Computed values

Calculations on GdZn7Ni11AlO32 (#8) with r²SCAN+U (remark: the magnetic order is undecided) yield a net magnetic moment of 7.00 μB per formula unit.
With r²SCAN+rVV10, we obtain for Ge2ClF3 (#19) a net magnetic moment of 0.00 μB per formula unit.
Calculations on IrAl3 (#194) with r2SCAN yield a net magnetic moment of 0.00 μB/formula unit.
Calculations on Na3YZnS4 (#160) with r²SCAN+rVV10 yield a magnetic moment of 0.00 μB/formula unit.